Calculated properties

| Formula | Space group | System | Functional | Result |
|---|---|---|---|---|
| ZnAlPSe | R3m, rhombohedral | (10-11) face, Se-terminated, with Al beneath and, on the other side, Zn-terminated, with P beneath | r2SCAN | mean surface energy γ 1.03 J/m²; mean tensile surface stress averaged over in-plane directions 0.3 N/m |
| TlHg2MnCl8 | P-1 | - | r2SCAN+U+rVV10 | mean local plus induced spin moment per Mn atom 4 μ_B |
| HoPO4 | I4_1/amd, tetragonal | - | r2SCAN | one-dimensional rms displacement of Ho atoms at 298 K 0.059 Å; one-dimensional rms displacement of P atoms at 298 K 0.058 Å; one-dimensional rms displacement of O atoms at 298 K 0.080 Å |
| Ba4Au3 | R-3m, rhombohedral | - | r2SCAN | intraband plasma frequency 2.71 eV; root mean square (RMS) electron velocity on the Fermi surface 3.76 ×10⁵ m/s; resistivity–mean free path product (ρλ) 27.4 ×10⁻¹⁶ Ω m²; plasma frequency along the direction where it is lowest 2.65 eV; max. plasma freq. 2.74 eV; ρλ along the most favorable axis 27.1 ×10⁻¹⁶ Ω m² |